| Crystal | Space group | System | Functional | Isotropic surface stress f (tensile positive) [N/m] |
|---|---|---|---|---|
| L12 TiPt3 | Pm-3m | (100) surface, ending in half a plane of Pt over TiPt | DFT (r2SCAN) | 2.4 |